First-principles data

| Crystal | Symmetry | System | Functional | Remark | Impurity solution energy relative to its pure element [eV] |
|---|---|---|---|---|---|
| HfCrP | Pnma | dilute La solute | r²SCAN | it replaces Hf; with a chemical potential of -1.66 eV for the replaced atom | 0.27 |